r²SCAN, Reuss's bound at 300 K run on orthorhombic Pa2Re3Al9 (space group Cmcm) finished: Reuss bulk modulus at 300 K by r2SCAN = 140.8 GPa